First-principles data

- AgPb2ClBr4 (C2/m), In substituting for Pb, 1 in 6: r²SCAN net spin magnetic moment per cell 1 Bohr magnetons, maximum local spin moment 0.351 Bohr magnetons
- n = 3 Ruddlesden–Popper Sr<sub>4</sub>Ti<sub>3</sub>O<sub>10</sub>, point defect Zr<sub>Sr</sub> (9-fold site), 12.5% Zr: r²SCAN (remark: doubtful: the moment doesn't fit the electron count, so bands are partly filled on this k-mesh) net spin magnetic moment per cell 1.75 Bohr magnetons, maximum local spin moment 0.349 Bohr magnetons
- RbKAuP (Ama2), Si substituting for P, 1 in 8: r²SCAN net spin magnetic moment per cell 1 Bohr magnetons, maximum local spin moment 0.214 Bohr magnetons
- intermetallic Lu<sub>4</sub>PtCd (F-43m, No. 216), point defect Cd<sub>i</sub><sup>×</sup>, 24-atom cell: SOGGA net spin magnetic moment per cell 0.005 Bohr magnetons, maximum local spin moment 0.000 Bohr magnetons
- InGa6P7 (R3m), neutral Ga vacancy (site 6 of 6), 42-atom cell: BLYP+D3(BJ) (remark: doubtful: the moment doesn't fit the electron count, so bands are partly filled on this k-mesh) net spin magnetic moment per cell 1.665 Bohr magnetons, maximum local spin moment 0.350 Bohr magnetons
- D022 TiAl<sub>3</sub>, point defect Mn<sub>Ti</sub>, 1 in 9: HSE06 (remark: doubtful) net spin magnetic moment per cell 4.041 Bohr magnetons
- Ga<sub>3</sub>AlBAs<sub>5</sub> (Cm, No. 8), point defect Fe<sub>Ga</sub> (site 2 of 3), 1 in 15: r²SCAN+rVV10 net spin magnetic moment per cell 5 Bohr magnetons, maximum local spin moment 3.547 Bohr magnetons
- Cs2RbInI4 (P2/m), Mg substituting for In, 1 in 4: r²SCAN+D4 net spin magnetic moment per cell 1 Bohr magnetons, maximum local spin moment 0.599 Bohr magnetons
- CaCuPtO4 (Imma), Sb substituting for Cu, 1 in 4: r²SCAN (remark: doubtful: the moment doesn't fit the electron count, so bands are partly filled on this k-mesh) net spin magnetic moment per cell 1.577 Bohr magnetons, maximum local spin moment 0.603 Bohr magnetons
- scandium sulfide Sc<sub>2</sub>S<sub>3</sub> (R-3, No. 148), point defect Sc<sub>i</sub><sup>×</sup>, 30-atom cell: DD-PBE0 (remark: doubtful) net spin magnetic moment per cell 0.500 Bohr magnetons, maximum local spin moment 0.171 Bohr magnetons
- ordered In<sub>0.375</sub>Ga<sub>0.5</sub>Al<sub>0.125</sub>N (R3m, No. 160), point defect Pb<sub>In</sub> (site 2 of 3), 1 in 9: r²SCAN (remark: doubtful) net spin magnetic moment per cell 0.440 Bohr magnetons, maximum local spin moment 0.131 Bohr magnetons
- In<sub>4</sub>Ga<sub>2</sub>Se<sub>5</sub>S (P3m1, No. 156), point defect v<sub>In</sub><sup>×</sup> (site 2 of 4), 36-atom cell: SCAN+rVV10 net spin magnetic moment per cell 1 Bohr magnetons, maximum local spin moment 0.177 Bohr magnetons